First-principles data

* HfNiSi (hafnium nickel silicide) (space group Pnma): DFT-r2SCAN hafnium electric field gradient (Vzz) -10.6 ×10²¹ V/m², ηQ(Hf) 0.17, magnitude of CQ(Hf) 861 MHz, highest ν_NQR(Hf) 184 MHz, nickel electric field gradient (Vzz) 2.10 ×10²¹ V/m², ηQ(Ni) 0.93
* Rb2EuCl5 (rubidium europium chloride) (space group Pnma): r²SCAN+rVV10 rubidium electric field gradient (Vzz) -2.11 ×10²¹ V/m², ηQ(Rb) 0.99, magnitude of CQ(Rb) 6.83 MHz, highest ν_NQR(Rb) 3.93 MHz
* Y2MnIr4P3 (yttrium manganese iridium phosphide) (space group P-4m2): DFT-r2SCAN yttrium electric field gradient (Vzz) -3.76 ×10²¹ V/m², ηQ(Y) 0.28, manganese electric field gradient (Vzz) -1.54 ×10²¹ V/m², ηQ(Mn) 0.00, magnitude of CQ(Mn) 12.3 MHz, highest ν_NQR(Mn) 3.68 MHz
* Ca3Pd12Bi intermetallic (space group P4/mmm): DFT-r2SCAN bismuth electric field gradient (Vzz) -6.18 ×10²¹ V/m², ηQ(Bi) 0.00, magnitude of CQ(Bi) 63.0 MHz, highest ν_NQR(Bi) 10.5 MHz
* GeH3Cl (chlorogermane) (space group Cmc21): r²SCAN+rVV10 germanium electric field gradient (Vzz) 27.9 ×10²¹ V/m², ηQ(Ge) 0.01, magnitude of CQ(Ge) 132 MHz, highest ν_NQR(Ge) 22.1 MHz, chlorine electric field gradient (Vzz) 19.6 ×10²¹ V/m², ηQ(Cl) 0.12
* ordered RhSn0.25Ge0.75 (space group Pm): DFT-r2SCAN tin electric field gradient (Vzz) -11.1 ×10²¹ V/m², ηQ(Sn) 0.28
* C13H11N3O3S (space group C2): r²SCAN+rVV10 sulfur electric field gradient (Vzz) -21.5 ×10²¹ V/m², ηQ(S) 0.85, magnitude of CQ(S) 36.1 MHz, highest ν_NQR(S) 20.1 MHz
* PtC4N2H16Cl6 (space group Immm): r²SCAN+rVV10 nitrogen electric field gradient (Vzz) 1.55 ×10²¹ V/m², ηQ(N) 0.97, magnitude of CQ(N) 0.766 MHz, highest ν_NQR(N) 0.760 MHz, carbon electric field gradient (Vzz) 4.09 ×10²¹ V/m², ηQ(C) 0.03
* Ba2Ag3AlGe4 (barium silver aluminum germanide) (space group P-4m2): DFT-r2SCAN barium electric field gradient (Vzz) 3.54 ×10²¹ V/m², ηQ(Ba) 0.77, magnitude of CQ(Ba) 20.2 MHz, highest ν_NQR(Ba) 11.1 MHz, aluminum electric field gradient (Vzz) -0.96 ×10²¹ V/m², ηQ(Al) 0.00
* Ti3NbIn2 (space group P4/mmm): DFT-r2SCAN niobium electric field gradient (Vzz) 9.13 ×10²¹ V/m², ηQ(Nb) 0.00, magnitude of CQ(Nb) 70.7 MHz, highest ν_NQR(Nb) 11.8 MHz, indium electric field gradient (Vzz) -8.07 ×10²¹ V/m², ηQ(In) 0.00
* Ca4AgAuN2 (calcium silver gold nitride) (space group Amm2): DFT-r2SCAN silver electric field gradient (Vzz) 5.55 ×10²¹ V/m²
* Mn2Ti3NbP6O24 (space group R3): r²SCAN+U niobium electric field gradient (Vzz) -2.10 ×10²¹ V/m², ηQ(Nb) 0.00, magnitude of CQ(Nb) 16.2 MHz, highest ν_NQR(Nb) 2.71 MHz
* La2Mg4IrAg intermetallic (space group Amm2): DFT-r2SCAN silver electric field gradient (Vzz) 11.6 ×10²¹ V/m², ηQ(Ag) 0.62
* MoHC2O3Cl6 (space group P-1): r²SCAN+U+rVV10 molybdenum electric field gradient (Vzz) 3.65 ×10²¹ V/m², ηQ(Mo) 0.63, magnitude of CQ(Mo) 1.94 MHz, highest ν_NQR(Mo) 0.546 MHz, hydrogen electric field gradient (Vzz) 3.22 ×10²¹ V/m², ηQ(H) 0.12
* ZrTa2Ga intermetallic (space group Cmcm): DFT-r2SCAN zirconium electric field gradient (Vzz) 6.29 ×10²¹ V/m², ηQ(Zr) 0.13, magnitude of CQ(Zr) 26.8 MHz, highest ν_NQR(Zr) 8.00 MHz, gallium electric field gradient (Vzz) 5.15 ×10²¹ V/m², ηQ(Ga) 0.40
* Ca3Y3ScSe8 (calcium yttrium scandium selenide) (space group R-3m): r²SCAN+rVV10 scandium electric field gradient (Vzz) -0.34 ×10²¹ V/m², ηQ(Sc) 0.00, magnitude of CQ(Sc) 1.80 MHz, highest ν_NQR(Sc) 0.386 MHz
* Ba2Ni3 (space group P-3m1): r²SCAN+rVV10 barium electric field gradient (Vzz) -10.5 ×10²¹ V/m², ηQ(Ba) 0.00, magnitude of CQ(Ba) 60.1 MHz, highest ν_NQR(Ba) 30.1 MHz
* Hf2AgIn intermetallic (space group P4/mmm): DFT-r2SCAN hafnium electric field gradient (Vzz) 11.9 ×10²¹ V/m², ηQ(Hf) 0.00, magnitude of CQ(Hf) 971 MHz, highest ν_NQR(Hf) 208 MHz, silver electric field gradient (Vzz) -5.53 ×10²¹ V/m², ηQ(Ag) 0.00
* SrAu2Sn3 intermetallic (space group C2/m): DFT-r2SCAN strontium electric field gradient (Vzz) 3.48 ×10²¹ V/m², ηQ(Sr) 0.05, magnitude of CQ(Sr) 25.7 MHz, highest ν_NQR(Sr) 4.28 MHz
* KNaB2H8 (space group R-3m): DFT-r2SCAN potassium electric field gradient (Vzz) 0.22 ×10²¹ V/m², ηQ(K) 0.00, magnitude of CQ(K) 0.321 MHz, highest ν_NQR(K) 0.160 MHz, sodium electric field gradient (Vzz) -0.035 ×10²¹ V/m², ηQ(Na) 0.00
* LaRhCu2 intermetallic (space group Pmmn): DFT-r2SCAN copper electric field gradient (Vzz) 5.61 ×10²¹ V/m², ηQ(Cu) 0.15, magnitude of CQ(Cu) 29.8 MHz, highest ν_NQR(Cu) 15.0 MHz
* MnFePt3 intermetallic (space group C2/c): DFT-r2SCAN manganese electric field gradient (Vzz) -2.45 ×10²¹ V/m², ηQ(Mn) 0.52, magnitude of CQ(Mn) 19.5 MHz, highest ν_NQR(Mn) 5.59 MHz, iron electric field gradient (Vzz) -3.00 ×10²¹ V/m², ηQ(Fe) 0.55
* Ca3In2Ga3 (space group Cmcm): DFT-r2SCAN indium electric field gradient (Vzz) -4.35 ×10²¹ V/m², ηQ(In) 1, magnitude of CQ(In) 81.2 MHz, highest ν_NQR(In) 12.4 MHz
* Sc3Os2Al intermetallic (space group P4/mmm): DFT-r2SCAN aluminum electric field gradient (Vzz) -0.73 ×10²¹ V/m², ηQ(Al) 0.00, magnitude of CQ(Al) 2.58 MHz, highest ν_NQR(Al) 0.775 MHz